Computed values

| Compound | Symmetry | Theory | Result |
|---|---|---|---|
| Eu(ClO₄)₃ (europium triperchlorate) | P6₃/m | r²SCAN | electron mass (along c) 5.7 m_e |
| LuBr₂Cl | C2/m | r²SCAN+rVV10 | electron mass (at 12° from a) 0.93 m_e; electron mass (along b) 1.2 m_e; electron mass (at 12° from the normal to the ab plane) 1.7 m_e |
| V₂CoRaNa₂O₈ | P3̄ | r²SCAN+U | electron mass (in the ab plane) 2.1 m_e; electron mass (along c) 18 m_e |
| VFeMgO₄ | P4₁ | r²SCAN+U | electron mass (in the ab plane) 3.8 m_e; electron mass (along c) 2.9 m_e |
| ThTl₂Br₆ | P2₁/c | r²SCAN+rVV10 | electron mass (at 4° from c) 4.7 m_e; electron mass (at 4° from the normal to the bc plane) 13 m_e; electron mass (along b) 14 m_e |
| NaNS2O4F2 | P21/c | r²SCAN | electron mass (at 2° from the normal to the bc plane) 0.66 m_e; electron mass (across that direction) 0.64 m_e |
| Ac₄O₄Se₃ | Amm2 | r²SCAN | electron mass (along a) 0.12 m_e; electron mass (along b) 1.7 m_e; electron mass (along c) 2.3 m_e |
| Cu2MoSe4 | P-42m | r²SCAN+rVV10 | electron mass (in the ab plane) 1.4 m_e; electron mass (along c) 0.70 m_e |
| Bi₂BaO₆ | P3̄1m | r²SCAN | electron mass (in the ab plane) 0.44 m_e; electron mass (along c) 0.65 m_e |
| AuNa₃S₂ | R3̄c | r²SCAN | electron mass (in the ab plane) 1.7 m_e; electron mass (along c) 0.19 m_e |
| BeLi₂Br₄ | I4̄2m | r²SCAN+rVV10 | electron mass (in the ab plane) 0.39 m_e; electron mass (along c) 0.41 m_e |
| Co₂V₂O₇ (cobalt(II) pyrovanadate) | C2/m | r²SCAN+U | electron mass (at 12° from [10−1]) 2.3 m_e; electron mass (at 3° from [101]) 4.2 m_e; electron mass (along b) 9.3 m_e |
| Zn₂PbK₂S₄ | C2/m | r²SCAN+rVV10 | electron mass (at 6° from a) 0.22 m_e; electron mass (along b) 1.4 m_e; electron mass (at 6° from the normal to the ab plane) 2.4 m_e |
| CaLiBrCl₂ | P2₁/m | r²SCAN+rVV10 | electron mass (at 2° from [101]) 1.4 m_e; electron mass (along b) 1.5 m_e; electron mass (at 2° from [10−1]) 2.2 m_e |
| GaInF₆ | R3̄ | r²SCAN | electron mass (in the ab plane) 0.54 m_e; electron mass (along c) 0.48 m_e |
| KAgAl2Cl8 | R-3 | r²SCAN+rVV10 | electron mass (in the ab plane) 0.47 m_e; electron mass (along c) 0.55 m_e |
| PuLu₂O₆ | Immm | r²SCAN | electron mass (along c) 6.6 m_e; electron mass (along a) 12 m_e; electron mass (along b) 27 m_e |
| C6H5BrN2 | P21/c | r²SCAN+rVV10 | electron mass (at 6° from c) 2.4 m_e; electron mass (at 6° from the normal to the bc plane) 4.3 m_e; electron mass (along b) 9.7 m_e |
| Rb2UOS3 | Immm | r²SCAN+rVV10 | electron mass (along b) 3.5 m_e; electron mass (along a) 5.8 m_e |
| Cs2Sr3Cl8 | C2/m | r²SCAN+rVV10 | electron mass (along b) 0.46 m_e; electron mass (at 21° from c) 0.51 m_e; electron mass (at 14° from [101]) 0.54 m_e |
| SnMgGe₂O₆ | C2/c | r²SCAN | electron mass (at 9° from c) 0.55 m_e; electron mass (along b) 1.2 m_e; electron mass (at 9° from the normal to the bc plane) 3.3 m_e |
| PdCaO₃ | P2₁/m | r²SCAN | electron mass (along b) 1.7 m_e; electron mass (at 8° from the normal to the ab plane) 3.0 m_e; electron mass (at 8° from a) 5.5 m_e |
| SnNiCdO₄ | Imma | r²SCAN+U | electron mass (along c) 0.26 m_e; electron mass (along b) 0.26 m_e; electron mass (along a) 0.27 m_e |
| AlSiAsS | P3m1 | r²SCAN+rVV10 | electron mass (in the ab plane) 0.64 m_e; electron mass (along c) 0.45 m_e |
| PaCe₃Rb₃Te₈ | R3̄m | r²SCAN+rVV10 | electron mass (in the ab plane) 26 m_e |
| Rb3Ce2NdSe6 | C2/m | r²SCAN+rVV10 | electron mass (at 7° from a) 4.9 m_e; electron mass (along b) 5.0 m_e; electron mass (at 7° from the normal to the ab plane) 5.5 m_e |
| AgRbCs₂Cl₄ | Cmcm | r²SCAN+rVV10 | electron mass (along a) 0.41 m_e; electron mass (along c) 0.66 m_e; electron mass (along b) 0.68 m_e |
| FrBi2Cl7 | Cmmm | r²SCAN+rVV10 | electron mass (along c) 0.093 m_e; electron mass (along a) 1.3 m_e; electron mass (along b) 1.8 m_e |
| NpPbBO₆ | C2 | r²SCAN | electron mass (at 2° from a) 24 m_e |
| CH3ON5 | Cc | r²SCAN+rVV10 | electron mass (along b) 2.6 m_e; electron mass (at 11° from c) 5.6 m_e; electron mass (at 11° from the normal to the bc plane) 15 m_e |
| C₉H₁₅NO₃ | P2₁ | r²SCAN+rVV10 | electron mass (along b) 14 m_e; electron mass (at 3° from the normal to the ab plane) 21 m_e; electron mass (at 3° from a) 30 m_e |
| C₈H₁₃NO₃ | P1̄ | r²SCAN+rVV10 | electron mass (at 2° from c) 2.1 m_e; electron mass (at 9° from the normal to the bc plane) 3.7 m_e |